1. Ca4Pt2Cu in R-3m: r2SCAN reflection dip wavelength λ_dip 690 nm, reflectivity at the bottom of the spectral dip 49 %
2. rhombohedral Na₂AgAcCl₆ in R3: r2SCAN+rVV10 E_above_hull 94 meV per atom, cohesive energy per atom 3.80 eV/atom, density ρ 3.67 g/cc, spin-orbit-corrected formation energy per atom -2.082 eV/atom
3. GaN(112̄0) [P6₃mc] covered by Zr₅Te₄(110) [I4/m]: r2SCAN+rVV10 (remark: this method failed a lab check: work of separation) ideal work of separation 1.35 J m⁻²
4. hexagonal Hf₂ScN in P6₃/mmc: r2SCAN density of states within about 0.2 eV of the Fermi energy 0.814 states/eV per atom
5. MoRhIr2 in Amm2: r2SCAN L* 84, CIELAB a* 0.00, CIELAB b* -2, C* (CIELAB color) 2
6. Rh2Zn in Cm: r2SCAN per-atom electron population of the occupied Rh(4d) states 8.4, mean energy of the filled rhodium 4d states measured from the Fermi level -2.71 eV, per-atom electron population of the occupied Zn(3d) states 10, mean energy of the filled zinc 3d states measured from the Fermi level -7.21 eV
7. orthorhombic Ag₂MgGeS₄ in Pmn2₁: r2SCAN band gap pressure coefficient 45.7 meV/GPa, calculated derivative of the band gap with respect to ln V -2.64 eV, calculated direct-gap volume deformation potential a_V -2.64 eV, B 57.7 GPa
8. tetragonal Ga₆Sn in P4/nbm: PBEsol (remark: doubtful) density of states within about 0.4 eV of the Fermi energy 0.383 states/eV per atom
9. hexagonal Ca₅Ir₃S₁₂ in P6̄2m, +1.6% uniaxial strain along [1-100], other dimensions held: MACE-MPA-0 (machine-learned potential) strain energy per atom 1.237 meV per atom, tension-positive uniaxial stress 1.180 GPa
10. tetragonal CmVO₄ in I4₁/amd: r2SCAN shifted to the HSE06 gap static index of refraction (electronic only) 2.07, ε_inf 4.30, index of refraction n for 589 nm light 2.13, birefringence Δn at long wavelengths 0.141, double refraction for 589 nm light 0.151, constringence 28
11. trigonal MgBr₂ in P3̄m1: r2SCAN-L lattice constant a 3.829 Å, cell parameter along the c axis 6.461 Å; vs measured: a = 3.815 Å (CdI2 type)
12. tetragonal AgCd₂GaTe₄ in I4̄2m: r2SCAN+rVV10 and r2SCAN centre wavenumber of the strongest Raman band 123 1/cm, area fraction of the most intense Raman line in per cent 48, absolute Raman efficiency of the dominant peak 3900 ×10⁻⁹ per cm per sr, total Raman efficiency S_tot 8300 ×10⁻⁹ per cm per sr, isotropic average of the electronic dielectric tensor 8.51
13. tetragonal ScNaTe₂ in P4̄2₁m, on the lattice of ScAgTe2: PBEsol lowest zone-center optical phonon frequency (negative if imaginary) -71.03 1/cm
14. tetragonal ZrAgGe₂ in P4/nmm: PBEsol Voigt–Reuss–Hill shear modulus 69.01 GPa, E_Hill 174.2 GPa, C11 202.5 GPa, C12 102.0 GPa, C13 80.02 GPa, C33 175.6 GPa
15. trigonal TaWS₃Te in P3m1, +2% uniaxial strain along [1-100]: HSE06+D3(BJ) calculated band-gap energy 0.00 eV
16. TiS–β-Ga₂O₃(001) interface: r2SCAN with HSE06 band edges (remark: this method failed its lab check) n-type Schottky barrier -0.01 eV, p-type Schottky barrier 4.19 eV
17. YBiO4 in P2/c, (11-1) surface: r2SCAN surface ionization potential 7.08 eV
18. Nb2MoO8 in P1: GW (G₀W₀@r2SCAN) calculated band-gap energy 3.67 eV
19. trigonal EuAs₂O₆ in P3̄1m: HSE06 calculated lowest direct bandgap 0.89 eV
20. tetragonal Ni₉CuAl₂ in P4/mmm: r2SCAN ρ × λ (worst axis) 15.9 ×10⁻¹⁶ Ω m², degree of spin polarization of the current 43 %
21. cubic Ti₃CuAl₂N in Fd3̄m: r2SCAN V_zz at the Ti nucleus -4.41 ×10²¹ V/m², EFG asymmetry parameter η at the Ti site 0.12, absolute value of the nuclear quadrupole coupling constant of titanium 26.3 MHz, highest NQR transition frequency for Ti 5.64 MHz, V_zz at the Cu nucleus 0.74 ×10²¹ V/m², EFG asymmetry parameter η at the Cu site 0.00
22. tetragonal NaBTiO₄ in I4̄: MACE-MPA-0 (machine-learned potential) volume per atom 13.1 Å^3/atom
23. La3RhIn2Al3 in P-62m: r2SCAN per-atom electron population of the occupied In(5s) states 1.1, mean energy of the filled indium 5s states measured from the Fermi level -5.47 eV, per-atom electron population of the occupied In(5p) states 2.1, mean energy of the filled indium 5p states measured from the Fermi level -1.69 eV, per-atom electron population of the occupied Al(3p) states 2.1, mean energy of the filled aluminum 3p states measured from the Fermi level -2.63 eV
24. tetragonal Sr₂Pt₄InBi₃ in P4̄m2: r2SCAN+rVV10 Pt–Bi nearest-neighbor distance 2.70 Å, Pt–In nearest-neighbor distance 2.74 Å, Sr–Pt nearest-neighbor distance 3.52 Å
25. triclinic NbTeS₄ in P1̄: r2SCAN+rVV10 ΔH_f -0.57 eV/atom
26. monoclinic SnIrS in P2₁/c, p-type conduction: HSE06 + SOC thermoelectric power at 900 K and a carrier density of 1e+18 cm⁻³ 281 μV K⁻¹, thermoelectric power at 900 K and a carrier density of 1e+19 cm⁻³ 364 μV K⁻¹, thermoelectric power at 900 K and a carrier density of 1e+20 cm⁻³ 193 μV K⁻¹, thermoelectric power at 900 K and a carrier density of 1e+21 cm⁻³ 84 μV K⁻¹
27. orthorhombic LaGeSb in Cmcm: r2SCAN+rVV10 closest Ge–Ge contact distance 2.58 Å, closest Sb–Sb contact distance 3.03 Å, La–Ge nearest-neighbor distance 3.20 Å
28. orthorhombic La₂NiSe in Cmcm: r2SCAN+rVV10 unscreened intraband plasma energy 2.56 eV, minimum unscreened plasma energy over polarizations 1.34 eV, ħω of the lowest plasmon 11.65 eV, LSPR quality factor −ε′/ε″ (λ = 633 nm) 0.07, absorptance averaged over the solar spectrum in the opaque limit 46 %, daylight transmittance of a 10 nm film 41 %
29. tetragonal YCu₂Al₂ in I4/mmm: r2SCAN Y 4d contribution to N(E_F) in states per eV per Y atom 0.84, Cu 3d contribution to N(E_F) in states per eV per Cu atom 0.11, Al 3p contribution to N(E_F) in states per eV per Al atom 0.41
30. cubic MnRh₃ in Pm3̄m: r2SCAN volume per atom 13.7 Å^3/atom
31. trigonal SrNiTeO₆ in P312, +1.2% biaxial strain in the (0001) plane: PBEsol lowest zone-center optical phonon frequency (negative if imaginary) 122.3 1/cm
32. cubic VMoCr₂ in Fm3̄m: r2SCAN saturation magnetization 0.15 T, spin polarisation at the Fermi level -34 %